{"compound": "trigonal Hf2N2S", "space_group": "P-3m1", "method": "GW (G₀W₀@r2SCAN)", "calculated minimum direct band gap [eV]": 3.03, "Z_VBM": 0.78, "Z factor at the conduction band edge": 0.81, "calculated E_gap with SO coupling [eV]": 1.90, "calculated E_g^dir (with SOC) [eV]": 3.03}